Ca2DyRuO6 (C2/m), (111) surface by band alignment (HSE06, as a correction to r²SCAN+rVV10) (remark: about 0.8 eV more on a face of like energy; 4f levels left out) => E_CBM − E_CBM(InP) for the most stable facet in HSE06 0.30 eV